DFT results

[r²SCAN] Fe2CoAl (Immm): energy above the convex hull = 51 meV atom⁻¹, atomisation energy per atom = 4.65 eV per atom, DOS at EF = 0.57 per eV per atom, unenhanced Sommerfeld coefficient γ = 5.36 mJ/(mol K²), calculated density = 6.92 g/cm^3
[r²SCAN] scandium metaphosphate (ScP3O9) (Cc): S_vib at 50 K = 16 J/(mol K), S_vib at 100 K = 52 J/(mol K), S_vib at 200 K = 131 J/(mol K), S_vib at 298 K = 202 J/(mol K), S_vib at 600 K = 369 J/(mol K), S_vib at 1000 K = 517 J/(mol K)